Calculated properties

Sr5OSe4 (I4) | r2SCAN+rVV10 | isochoric heat capacity (50 K) 99 J/(mol K) | isochoric heat capacity (100 K) 183 J/(mol K) | isochoric heat capacity (200 K) 229 J/(mol K) | isochoric heat capacity (298 K) 240 J/(mol K) | isochoric heat capacity (600 K) 247 J/(mol K) | isochoric heat capacity (1000 K) 249 J/(mol K)
C5H9N2O8Tm (No. 20) | r2SCAN+rVV10 | isochoric heat capacity (50 K) 75 J/(mol K) | isochoric heat capacity (100 K) 165 J/(mol K) | isochoric heat capacity (200 K) 248 J/(mol K) | isochoric heat capacity (298 K) 298 J/(mol K) | isochoric heat capacity (600 K) 415 J/(mol K) | isochoric heat capacity (1000 K) 503 J/(mol K)
BaAl2Te2Se2 (Cccm) | r2SCAN+rVV10 | isochoric heat capacity (50 K) 72.8 J/(mol K) | isochoric heat capacity (100 K) 116.2 J/(mol K) | isochoric heat capacity (200 K) 151.2 J/(mol K) | isochoric heat capacity (298 K) 162.4 J/(mol K) | isochoric heat capacity (600 K) 171.5 J/(mol K) | isochoric heat capacity (1000 K) 173.6 J/(mol K)
barium sulfate (BaSO4) (No. 62) | r2SCAN | isochoric heat capacity (50 K) 31.2 J/(mol K) | isochoric heat capacity (100 K) 57.6 J/(mol K) | isochoric heat capacity (200 K) 83.4 J/(mol K) | isochoric heat capacity (298 K) 101.4 J/(mol K) | isochoric heat capacity (600 K) 129.6 J/(mol K) | isochoric heat capacity (1000 K) 141.0 J/(mol K) [experiment: heat capacity 101.8 J/(mol K) (barite, 298 K)]
PrCrTeO6 (No. 163) | r2SCAN+U | isochoric heat capacity (50 K) 25.2 J/(mol K) | isochoric heat capacity (100 K) 63.0 J/(mol K) | isochoric heat capacity (200 K) 126.0 J/(mol K) | isochoric heat capacity (298 K) 164.7 J/(mol K) | isochoric heat capacity (600 K) 206.1 J/(mol K) | isochoric heat capacity (1000 K) 216.9 J/(mol K)
cotunnite-type SrH2 (Pnma) | r2SCAN | isochoric heat capacity (50 K) 11.4 J/(mol K) | isochoric heat capacity (100 K) 20.1 J/(mol K) | isochoric heat capacity (200 K) 30.0 J/(mol K) | isochoric heat capacity (298 K) 41.4 J/(mol K) | isochoric heat capacity (600 K) 61.5 J/(mol K) | isochoric heat capacity (1000 K) 69.3 J/(mol K) [experiment: heat capacity 9.61 cal/(mol K) (298.15 K)]
Rb3Sc3ThTe8 (No. 166) | r2SCAN+rVV10 | isochoric heat capacity (50 K) 195 J/(mol K) | isochoric heat capacity (100 K) 303 J/(mol K) | isochoric heat capacity (200 K) 352 J/(mol K) | isochoric heat capacity (298 K) 364 J/(mol K) | isochoric heat capacity (600 K) 372 J/(mol K) | isochoric heat capacity (1000 K) 374 J/(mol K)
La2FeCrO6 (P21/c) | r2SCAN+U | isochoric heat capacity (50 K) 31 J/(mol K) | isochoric heat capacity (100 K) 85 J/(mol K) | isochoric heat capacity (200 K) 163 J/(mol K) | isochoric heat capacity (298 K) 200 J/(mol K) | isochoric heat capacity (600 K) 235 J/(mol K) | isochoric heat capacity (1000 K) 244 J/(mol K)
lithium cadmium borate (LiCdBO3) (No. 2) | r2SCAN | isochoric heat capacity (50 K) 17.4 J/(mol K) | isochoric heat capacity (100 K) 41.4 J/(mol K) | isochoric heat capacity (200 K) 77.4 J/(mol K) | isochoric heat capacity (298 K) 99.0 J/(mol K) | isochoric heat capacity (600 K) 129.6 J/(mol K) | isochoric heat capacity (1000 K) 141.0 J/(mol K)
mitrofanovite Pt3Te4 (No. 166) | r2SCAN+rVV10 | isochoric heat capacity (50 K) 70.7 J/(mol K) | isochoric heat capacity (100 K) 131.6 J/(mol K) | isochoric heat capacity (200 K) 161.7 J/(mol K) | isochoric heat capacity (298 K) 168.7 J/(mol K) | isochoric heat capacity (600 K) 172.9 J/(mol K) | isochoric heat capacity (1000 K) 174.3 J/(mol K)
CeY4N5 (No. 87) | r2SCAN | isochoric heat capacity (50 K) 28 J/(mol K) | isochoric heat capacity (100 K) 94 J/(mol K) | isochoric heat capacity (200 K) 178 J/(mol K) | isochoric heat capacity (298 K) 212 J/(mol K) | isochoric heat capacity (600 K) 239 J/(mol K) | isochoric heat capacity (1000 K) 246 J/(mol K)
SnCl2·2H2O (No. 14) | r2SCAN+rVV10 | isochoric heat capacity (50 K) 43.2 J/(mol K) | isochoric heat capacity (100 K) 80.1 J/(mol K) | isochoric heat capacity (200 K) 117.0 J/(mol K) | isochoric heat capacity (298 K) 135.9 J/(mol K) | isochoric heat capacity (600 K) 166.5 J/(mol K) | isochoric heat capacity (1000 K) 186.3 J/(mol K)